Simulation summary

La15Pt44B16 (space group I4mm, No. 107) / DFT-r2SCAN / E_form -0.9 eV per atom
Ba2Sr(BO3)2 (space group C2/m, No. 12), conduction-band electrons / HSE06 with spin–orbit coupling / maximum S²σ/τ at 300 K 3.5 ×10¹⁰ W/(m K² s) / maximum S²σ/τ at 600 K 9.5 ×10¹⁰ W/(m K² s) / maximum S²σ/τ at 900 K 17 ×10¹⁰ W/(m K² s)
K2NaO(NO2) (space group I4cm, No. 108) / DFT-r2SCAN / in-plane (ab) hole effective mass 1.9 m0
Fe3Pt (space group P4/mmm, No. 123) / DFT-HSE06 (remark: doubtful: it includes the strain energy of another functional's geometry) / E − E(P2/m) 0.82 meV/atom
cobalt monocarbide (space group R-3m, No. 166) / r2SCAN+rVV10 (remark: the magnetic order is undecided) / magnetization M 0.9 μB per atom
ScAg3 (space group Pm-3n, No. 223) / DFT-r2SCAN / lightness (L*) 83 / CIELAB a* -1 / CIELAB b* 17 / CIE 1976 a,b chroma 17
Sc4SnSiC2 (space group P-6m2, No. 187) / DFT-r2SCAN / stiffness coefficient c11 208 GPa / stiffness coefficient c12 63.9 GPa / stiffness coefficient c13 43.5 GPa / stiffness coefficient c33 230 GPa / stiffness coefficient c44 68.5 GPa
Nb2Si2O8(SO4) (space group Cc) / DFT-r2SCAN (remark: signs depend on the cell's orientation) / piezoelectric charge constant (d31) 0.0 pC/N / piezoelectric charge constant (d32) -0.2 pC/N / piezoelectric charge constant (d33) -0.7 pC/N / piezoelectric charge constant (d35) 1.5 pC/N
FeCo2AlC (space group P4/mmm, No. 123) / DFT-r2SCAN / normalized volume derivative of the magnetic moment, (V/M)(dM/dV) 2.72 / bulk modulus (K) 202 GPa
LaTa2Fe9 (space group R-3m) / DFT-r2SCAN / zz component of the La electric-field-gradient tensor in its principal axis system -7.75 ×10²¹ V/m² / asymmetry parameter of the electric field gradient at La 0.00 / magnitude of the La quadrupole coupling constant 38.6 MHz / highest La NQR frequency 8.27 MHz / zz component of the Ta electric-field-gradient tensor in its principal axis system 4.31 ×10²¹ V/m² / asymmetry parameter of the electric field gradient at Ta 0.00
1L SnSe contacted by W(111) / r2SCAN+rVV10 with HSE06 band edges (remark: the sheet didn't stay whole; this method failed a lab check: a barrier's change between two contacts, against spectra) / Ec − EF at the interface 0.685 eV / EF − Ev at the interface 0.860 eV
Tl2MnSiSe4 (space group I-42m) / PBEsol+SOC / maximum local spin moment 4.230 μ_B / highest atom-resolved orbital moment mL in absolute value 0.013 μ_B
Nd3MnGaS7 (space group P63) / DFT-r2SCAN (remark: 4f levels left out) / ΔE_hull 0.0 meV/atom / density 4.86 g/cm³ / net moment of the non-4f electrons 0.00 μB per formula unit
Co3Ni5 (space group P4/mmm, No. 123) / DFT-r2SCAN / electronic density of states near the Fermi level (within about 0.2 eV) 0.789 states/eV per atom / spin polarization near the Fermi level -63.05 % / maximum local spin moment 1.972 μ_B / orbital contribution to the magnetic moment of the most magnetic element 0.063 μ_B
Ta2TiCo9 (space group R3m, No. 160) / DFT-PBEsol / electronic density of states near the Fermi level (within about 0.4 eV) 1.293 states/eV per atom
La2CuSi2 (space group C2/m) / DFT-r2SCAN / average volume per atom 23 Å3/atom
P6_3/mmc Re(10-10) on top of Pnma GeS(100) / r2SCAN+rVV10 / minimum distance across the interface d_min 2.39 angstrom / interfacial dipole 0.77 eV
LaPd2Ga2 (space group P4/nmm, No. 129) / DFT-r2SCAN / lightness (L*) 82 / CIELAB a* 0.00 / CIELAB b* 14 / CIE 1976 a,b chroma 14
Y2PtAuAl4 (space group Amm2, No. 38) / DFT-r2SCAN / 450 nm reflectance 54 % / 550 nm reflectance 55 % / 633 nm reflectance 56 % / 650 nm reflectance 56 %
PdPtCu (space group I4mm) / DFT-r2SCAN / real permittivity ε′ at 633 nm -15 / imaginary relative permittivity (2nk) at 633 nm 19
o-hafnia (space group Pca2_1, No. 29), rhenium replacing hafnium (Re_Hf) / r2SCAN with HSE06 band edges / N_unpaired (q = +3) 0.00 / N_unpaired (q = +2) 1 / N_unpaired (q = +1) 2 / N_unpaired (q = -1) 2 / N_unpaired (q = -2) 1
Mg9Sb4As2 (space group C2/m) / HSE06+D3 / theoretical energy band gap 1.1 eV
I4/mmm Hf3Te2(001) on top of F-43m GaP(110) / r2SCAN+rVV10 (remark: this method failed a lab check: work of separation) / work of separation 0.325 J/m²
NiMn2O4 (space group Imma), at 600 K / r2SCAN+U / phonon thermal conductivity (κph) 8.9 W m⁻¹ K⁻¹ / phonon thermal conductivity of the isotopically pure crystal 8.9 W m⁻¹ K⁻¹ / phonon thermal conductivity for a grain size of 100 nm 6.2 W m⁻¹ K⁻¹ / lattice component of thermal diffusivity 2.5 mm²/s / constant-volume heat capacity 3.63 MJ/(m³ K) / specific-heat-weighted anharmonic phonon linewidth in percent of frequency 2.1
In3CrF6 (space group R-3, No. 148) / DFT-HSE06 / theoretical energy band gap 2.1 eV
Ir2Cu2Ag (space group C2/m) / DFT-HSE06 / lowest zone-centre optic mode frequency (negative when imaginary) 47.16 cm⁻¹
vanadium monoboride (space group Pnma, No. 62) / DFT-r2SCAN / stiffness coefficient c11 553 GPa / stiffness coefficient c12 150 GPa / stiffness coefficient c13 139 GPa / stiffness coefficient c22 641 GPa / stiffness coefficient c23 87.8 GPa / stiffness coefficient c33 636 GPa
Hf3NiCu2 (space group Cmmm) / DFT-r2SCAN / number of 5d electrons per hafnium atom in filled states 3.2 / Hf 5d-band center vs. EF (occupied states) -2.45 eV / number of 3d electrons per nickel atom in filled states 8.8 / Ni 3d-band center vs. EF (occupied states) -2.49 eV / number of 3d electrons per copper atom in filled states 9.6 / Cu 3d-band center vs. EF (occupied states) -3.61 eV
Rb2CrCl5·H2O (space group Pnma, No. 62) / r2SCAN+U / magnetization M 0.0 μB per atom
CuPdP2O7 (space group C2/c, No. 15), 600 K / DFT-r2SCAN / 3rd-order/2nd-order force ratio in percent for thermal displacements with classical statistics 18 / four-phonon scattering as a percentage of all scattering of heat-carrying phonons 34 / coherence contribution to lattice thermal conductivity in percent 22
palladium ditelluride (space group P-3m1, No. 164) / rev-vdW-DF2 / lowest zone-centre optic mode frequency (negative when imaginary) 75.01 cm⁻¹
MnFeAl3Si (space group P4_2/mnm, No. 136), nonmagnetic calculation / DFT-r2SCAN / compression modulus 175 GPa